[r2SCAN] GaRh3Y2 (space group R-3m): cell volume per atom = 17.7 Å³/atom
[r2SCAN] Mn2GeI6, neutral manganese antisite on the germanium site (MnGe) in a sheet, 36-atom cell, from the pure elements (remark: not the ground state): defect formation energy = -1.60 eV
[PBEsol] BiAuS2 (space group R-3m), +1.5% biaxial strain in the (0001) plane, other dimensions held: frequency of the lowest Γ-point optical mode (negative values denote imaginary frequencies) = 41.47 cm^-1, mean clamped-ion dielectric constant = 9.849, long-wavelength index of refraction (isotropic average) = 3.138
[HSE06 with r2SCAN's spin-orbit shift] MgAl2Se4/ZrSSe bilayer (remark: unreliable, as it has next to no gap): theoretical band gap E_g of ZrSSe = 1.38 eV, theoretical band gap E_g of MgAl2Se4 = 2.10 eV
[r2SCAN] quaternary Heusler AlCoFeV (space group F-43m): Fermi-level density of states = 0.35 per eV per atom
[r2SCAN+DMFT at 600 K with a fixed double counting] MgRh3 (space group Imm2): percentage of magnetic-ion-derived states at the poorer edge of the DMFT gap E_g, reported as 0 if E_g is zero or set by a wide band = 0.00 %
[r2SCAN] Zr3InN (space group P4/mbm): C_abs/V of a small sphere in water (400–700 nm) = 14 μm²/μm³, C_abs/V of a small sphere in water (700–1350 nm) = 5.4 μm²/μm³
[r2SCAN] Ba3RuO6 (space group C2/m): percent expansion of the a axis for 1% volume expansion = 0.28, percent change in lattice parameter b per 1% change in volume = 0.34, % change in c per 1% change in cell volume = 0.28
[r2SCAN] FeAl (space group Pm-3m): unit-cell parameter a = 2.851 Å, mass per unit volume = 5.938 g/cm3, avg. NN distance r_NN = 2.469 Å [experiment: a = 2.903 Å (CsCl type), density = 5.56 g/cm³]
[r2SCAN] Zn2Ba (space group C2/m): Bader partial charge averaged over Ba sites = 1.12 e, Bader partial charge averaged over Zn sites = -0.56 e
[r2SCAN] Na2Nb2(P2O7)3 (space group P63/m): cell volume per atom = 14.6 Å³/atom
[PBEsol] Cu2SnS3 (space group Imm2), +1% biaxial strain in the (001) plane: frequency of the lowest Γ-point optical mode (negative values denote imaginary frequencies) = 64.84 cm^-1
[r2SCAN] LiCs2PO4 (space group Cmc21), at 300 K: κ_L along a = 1.8 W/(m K), lattice thermal conductivity κ_l in the b direction = 0.65 W/(m K), lattice thermal conductivity κ_l in the c direction = 1.1 W/(m K)
[PBEsol+DMFT] Ni5Ir (space group C2/m), +0.8% uniaxial strain along [001]: largest paramagnetic-state d-shell local moment at long times = 0.265 Bohr magnetons, largest instantaneous d-shell magnetic moment = 1.057 Bohr magnetons, mass enhancement m*/m = 1.683
[r2SCAN] SrCr6S8 (space group R-3): Cr 3d orbital occupancy per atom = 4.8, centroid of the occupied Cr 3d PDOS (E_F = 0) = -2.72 eV, S 3p orbital occupancy per atom = 4.8, centroid of the occupied S 3p PDOS (E_F = 0) = -4.04 eV
[r2SCAN] TlInS2-III (space group P63/mmc): ΔH_f = -0.70 eV/atom